Cr₂Si in Immm, orthorhombic by r2SCAN → cell volume (Z = 8) 288.0 Å³
Cu₃WMo₃YO₁₂ in R3̄, rhombohedral by HSE06 → cell volume V (hexagonal axes) 657.4 Å³, number of atoms in the cell 60
Bi₂Ge₃O₉ in P6₃/m, hexagonal by PBE0 → cell volume V 430.1 Å³, number of atoms in the cell 28, volume per atom 15.36 Å³
Nb₂VCN₂ in P3m1, trigonal by PET-MAD-S 1.6 (machine-learned potential) → unit-cell volume 62.17 Å³, number of atoms in the cell 6
Rb₃KCl₄F₄ in Amm2, orthorhombic by MS0 → unit-cell volume 588.2 Å³, number of formula units Z 2
Sb₆O₁₃ in C2, monoclinic by r2SCAN → unit cell volume (38 atoms) 557.5 Å³
Zn₂Ag₉Fe in P4/mmm, tetragonal by PET-OMat-S (machine-learned potential) → volume of the unit cell (12 atoms) 203.2 Å³, volume per atom 16.93 Å³
FeMoBaP₂ in I4̄m2, tetragonal by r2SCAN → volume of the conventional unit cell (10 atoms) 200.8 Å³